Computed values

compound	symmetry	system	functional	atomic volume [Å^3/atom]
V8GaC4	No. 12	-	r²SCAN	11.1
SrLa2F8	No. 12	-	r²SCAN	15.1
WRe2N3	No. 123	-	r²SCAN	11.1
chromium aluminium carbide	No. 12	-	GGA-PBEsol	11.0
Al2TaMo2N6	Cmcm	-	r²SCAN	9.9
HfZrFe2	No. 123	-	r²SCAN	15.8
Ga2Al4PNAs4	No. 8	-	GGA-PBEsol	19.9
La2Zn5Al3	No. 115	at 4.5 GPa	SOGGA	18.3
Cs2Ni3F8	C2/m	-	r2SCAN+U	17.1
LaIr2Sn2	P21/m	-	r²SCAN	22.3
La3Sb2Te	P-3m1	-	HSE	34.5
K2TlCeCl6	No. 14	-	r2SCAN+U	33.0